Computed values

| compound | symmetry | functional | intraband plasma energy at the r2SCAN level [eV] |
|---|---|---|---|
| Th5As4Te | C2/m | the bands' velocities (r²SCAN, with PBEsol's spin-orbit correction) | 3.99 |